Computed values

According to r²SCAN, Zr7S12 in P-1, no. 2 has a dNN(Zr–S) of 2.49 Å.
According to r2SCAN+U, NaCaCeBr6 in P-31c, no. 163 has a dNN(Ca–Br) of 2.90 Å, a dNN(Ce–Br) of 2.93 Å and a dNN(Na–Br) of 3.04 Å.
At the r²SCAN level, Pb4Os6O19 in I23, no. 197 shows a dNN(Os–O) of 1.92 Å and a dNN(Pb–O) of 2.37 Å.
According to r2SCAN+rVV10, CsLuUS5 in Cmcm, no. 63 has a closest S–S contact distance of 2.09 Å, a dNN(Lu–S) of 2.64 Å, a dNN(U–S) of 2.78 Å and a dNN(Cs–S) of 3.53 Å.
According to r²SCAN, UPd2Ga in Pnma, no. 62 has a dNN(Pd–Ga) of 2.55 Å and a dNN(U–Ga) of 3.03 Å.
At the r²SCAN level, Ta3W4Mo2 in P-3m1, no. 164 shows a dNN(W–Mo) of 2.73 Å, a dNN(Ta–W) of 2.75 Å and a closest W–W contact distance of 2.76 Å.
According to r2SCAN+U, NaCu2SnF8 in Cmmm, no. 65 has a dNN(Sn–F) of 1.96 Å, a dNN(Cu–F) of 1.98 Å and a dNN(Na–F) of 2.13 Å.
According to r2SCAN+rVV10, C6H7BrClN in Pca21, no. 29 has a dNN(H–N) of 1.04 Å, a dNN(C–H) of 1.08 Å, a closest C–C contact distance of 1.38 Å, a dNN(C–Cl) of 1.74 Å and a dNN(H–Br) of 2.25 Å.